DFT results

r2SCAN+U gives KCr3(SO4)2(OH)6 [R-3m, rhombohedral] a ratio of bulk to shear moduli (K/G) of 1.32, a longitudinal sound velocity of 6.08 km s⁻¹, a S-wave velocity VS of 3.73 km s⁻¹, an average sound speed v_avg of 4.12 km s⁻¹, a θD of 569 K and a minimum phonon thermal conductivity of 1.6 W/mK.
r2SCAN+rVV10 predicts that C15H14ClN3O5 [P-1, triclinic] has a mean Bader atomic volume of carbon of 9.5 Å3, a mean Bader atomic volume of hydrogen of 5.1 Å3, a mean Bader atomic volume of oxygen of 16.5 Å3, a mean Bader atomic volume of nitrogen of 11.0 Å3 and a mean Bader atomic volume of chlorine of 28.0 Å3.
PET-OMat-S (machine-learned potential) predicts that HgPb2SnS4 [C2/m, monoclinic] has a cell volume per atom of 25.4 Å³/atom.
HSE06 predicts that Ga3AlN3P [R3m, rhombohedral] (+2% (0001) biaxial strain) has a theoretical minimum direct band gap of 0.996 eV.
PBEsol+D3(BJ) predicts that ordered Cs0.5K0.5Li2As0.5P0.5 [Pmm2, orthorhombic] (remark: without LO-TO splitting) has an ω_max(Γ) of 478 1/cm.
r2SCAN+rVV10 predicts that AgHgS [C2/m] has a theoretical band gap of 1.15 eV.
MACE-MPA-0 (machine-learned potential) predicts that TiNiCu2 [P4/nmm, tetragonal] has a bulk modulus B0 of 145 GPa.
r²SCAN gives Y3Zr3CuTe2 [P-62m, hexagonal] a shear elastic modulus of 50.8 GPa, an E-modulus of 126 GPa, a Poisson's ratio of 0.24, a ρ of 6.48 g/cm3, a hydrostatic bulk modulus of 78.8 GPa and an A^U of 0.21.
r²SCAN gives Ba5Ho8Zn4O21 [I4/m, tetragonal] an n-type DOS effective mass of 3.2 m_e, a conduction band effective density of states Nc at 300 K of 1.5e+20 per cm³, an energy of the next conduction band above the lowest one of 0.24 eV, a hole effective mass mp* of 1.5 m_e, a valence band DOS mass of 2.2 m_e and an effective DOS Nv (T = 300 K) of 8.1e+19 per cm³.
r²SCAN predicts that Ti2MnRh5 [Pbam, orthorhombic] has a net spin moment of 0.00 μB per atom.
r2SCAN+rVV10 predicts that AgBi [P21/m, monoclinic] has a principal EFG component Vzz at the Ag site of 2.14 ×10²¹ V/m², an asymmetry parameter of the electric field gradient at Ag of 0.73, a principal EFG component Vzz at the Bi site of -5.78 ×10²¹ V/m², an asymmetry parameter of the electric field gradient at Bi of 0.73, a modulus of the bismuth nuclear quadrupole coupling e²Qq/h of 59.0 MHz and a position of the highest-frequency peak in the bismuth NQR spectrum of 9.39 MHz.
r2SCAN+SOC predicts that FeCoPdPt [I-4m2] has a MAE per unit volume of 7.15 MJ/m³, an E_MAE of 1.2 meV per magnetic atom, an anisotropy field Ba of 14 T, a dimensionless magnetic hardness (κ) of 2.32, a theoretical limit of the magnetic energy product (BH)_max of 332 kJ/m³ and a magnetization due to electron spin of 1.29 T.
r2SCAN+U predicts that Zn2MnTeO6 [C2/c, monoclinic] has an average on-site harmonic force constant for zinc of 174 N/m, an average on-site harmonic force constant for manganese of 149 N/m, an average on-site harmonic force constant for tellurium of 714 N/m and an average on-site harmonic force constant for oxygen of 227 N/m.
HSE06 gives P on C's site next to interstitial F in 4H-SiC [P63mc] (remark: shallow levels aren't counted) a most negative stable charge state of 0 e.
r2SCAN+U gives Ca3FeAlZr2SiO12 [I-42d, tetragonal] a mean Bader atomic volume of calcium of 11.6 Å3, a mean Bader atomic volume of iron of 9.5 Å3, a mean Bader atomic volume of aluminum of 3.6 Å3, a mean Bader atomic volume of zirconium of 9.9 Å3, a mean Bader atomic volume of silicon of 2.8 Å3 and a mean Bader atomic volume of oxygen of 14.7 Å3.
r²SCAN predicts that BaSiO3 [C2/c] has an effective electron mass at 2° to the ab-plane normal of 0.52 m_e and an effective mass of electrons in the plane perpendicular to that direction of 0.47 m_e.
r²SCAN predicts that primitive tetragonal YRh4B4 has an rms atomic displacement of yttrium per Cartesian direction at 0 K of 0.039 Å, an rms atomic displacement of rhodium per Cartesian direction at 0 K of 0.034 Å and an rms atomic displacement of boron per Cartesian direction at 0 K of 0.063 Å.
r2SCAN+U gives manganese antimonate [P321, trigonal] a bulk modulus B0 of 159 GPa.
r2SCAN with HSE06 band edges gives sulfur-site bromine (Br_S) in iridium disulfide [Pnma, orthorhombic] (4c site (0.49, 0.25, 0.72), most favorable growth conditions for this defect) (remark: further charges may be stable) an E_form (EF at midgap) of 1.21 eV.
r²SCAN gives CaCuP3 [P212121, orthorhombic] a net spin moment of 0.00 μB per atom.
r²SCAN gives NbRu2Zn [P4/mmm, tetragonal] a DOS at EF of 0.42 per eV per atom.
r²SCAN predicts that Th2NiB10 [Pbam] has an elastic constant C11 of 404 GPa, an elastic constant C12 of 146 GPa, an elastic constant C13 of 74.7 GPa, an elastic constant C22 of 417 GPa, an elastic constant C23 of 68.4 GPa and an elastic constant C33 of 525 GPa.
HSE06 gives Al on Zr's site in BaZrO3 [I4/mcm] a trap level Et − Ev (+/2+) of 0.36 eV, a trap depth Ec − Et (+/2+) of 4.34 eV, a trap level Et − Ev (−/+) of 0.96 eV and a trap depth Ec − Et (−/+) of 3.74 eV.
r2SCAN+rVV10 gives C26H24CoN2O12 [P-1, triclinic] a saturation magnetic polarisation Js of 0.056 T.
r2SCAN+SOC predicts that CrON [C2/m, monoclinic] has an orbital contribution to the Cr magnetic moment with spins oriented along [1 0.75 −0.66] of -0.023 Bohr magnetons and an orbital contribution to the Cr magnetic moment with spins oriented along [−0.09 1 0.22] of -0.020 Bohr magnetons.
PBEsol predicts that scheelite-type potassium pertechnetate (+1.6% biaxial (001) strain at constant perpendicular cell length) has a theoretical band gap of 3.46 eV.
MACE-MPA-0+D3(BJ) (machine-learned potential) gives AgZnHgI5 [P1, triclinic] a cell volume per atom of 38.0 Å³/atom.
r²SCAN predicts that Sc3AgAl [Cmcm, orthorhombic] has a number of interstitial electrons per formula unit of 0.28.
evGW0+BSE predicts that Ba2CN2BrCl [P1, triclinic] has a binding energy of the first direct exciton of 1.000 eV and a 589 nm refractive index with excitonic contributions included of 1.878.
r2SCAN+SOC gives Te3Se4 [C2/m, monoclinic] (remark: The undoped crystal's own electrons and holes change the coefficient by 10 μV/K or more up to 10²¹ per cm³ at 300 K, up to 10²¹ at 600 K and up to 10²¹ at 900 K, and the second set's often at heavier doping and lower temperature too. Those values, of which some even have their sign reversed, hang on the overlap, and on giving electrons and holes the same relaxation time. r2SCAN can close a real gap. HSE06 gives these bands no gap) an intrinsic charge-carrier density (ni, 300 K) of 1e+21 per cm³, an intrinsic charge-carrier density (ni, 600 K) of 1.1e+21 per cm³ and an intrinsic charge-carrier density (ni, 900 K) of 1.1e+21 per cm³.
r2SCAN+U gives NiSn3(PO4)4 [Pm, monoclinic] a largest spin magnetic moment in an atom-centered sphere of 1.74 Bohr magnetons.
r²SCAN predicts that Ca2IrPd3Si4 [P-4m2, tetragonal] has a spectral reflectance R(λ) at 450 nm of 50 %, a spectral reflectance R(λ) at 550 nm of 61 %, a spectral reflectance R(λ) at 633 nm of 62 % and a spectral reflectance R(λ) at 650 nm of 63 %.